Simulation summary

* BiO8RbSe2 (space group #147): r2SCAN shear modulus 10.8 GPa, Young's modulus 26.3 GPa, Poisson ratio 0.22, density 4.50 g/cm³, hydrostatic bulk modulus 15.1 GPa, universal anisotropy index 0.76
* GeLaNRh2 (space group #63): r2SCAN shear modulus 58.7 GPa, Young's modulus 158 GPa, Poisson ratio 0.34, density 8.82 g/cm³, hydrostatic bulk modulus 167 GPa, universal anisotropy index 0.31
* KAgV2Te2O12 (space group Cm): r2SCAN+U shear modulus 32 GPa, Young's modulus 85 GPa
* Ag4PdY5 (space group #123): r2SCAN shear modulus 29.8 GPa, Young's modulus 79.2 GPa, Poisson ratio 0.33, density 6.99 g/cm³, hydrostatic bulk modulus 76.5 GPa, universal anisotropy index 0.05
* N4Ta2Ti3 (space group #5): r2SCAN shear modulus 130.3 GPa, Young's modulus 340 GPa
* AuF4Pd (space group #15): r2SCAN shear modulus 14.0 GPa, Young's modulus 36.9 GPa, Poisson ratio 0.32, density 6.55 g/cm³, hydrostatic bulk modulus 32.3 GPa, universal anisotropy index 3.7
* In2NiY (space group #63): r2SCAN shear modulus 47 GPa, Young's modulus 119 GPa
* HfRh2Sn (space group #139): r2SCAN shear modulus 73.1 GPa, Young's modulus 195 GPa, Poisson ratio 0.33, density 12.5 g/cm³, hydrostatic bulk modulus 197 GPa, universal anisotropy index 0.70
* LaDyO2Cl2 (space group P21/m): r2SCAN+rVV10 shear modulus 39 GPa, Young's modulus 101 GPa
* Ba8PtN2 (space group C2/m): r2SCAN+rVV10 shear modulus 3.7 GPa, Young's modulus 9.7 GPa, Poisson ratio 0.30, density 3.98 g/cm³, hydrostatic bulk modulus 7.6 GPa, universal anisotropy index 1.3
* Ni2SrZn (space group #166): r2SCAN shear modulus 31.3 GPa, Young's modulus 81.7 GPa, Poisson ratio 0.31, density 5.83 g/cm³, hydrostatic bulk modulus 66.5 GPa, universal anisotropy index 3.1
* BaCu9Ge4 (space group I4/mcm): r2SCAN shear modulus 60.4 GPa, Young's modulus 154 GPa, Poisson ratio 0.28, density 8.08 g/cm³, hydrostatic bulk modulus 114 GPa, universal anisotropy index 0.06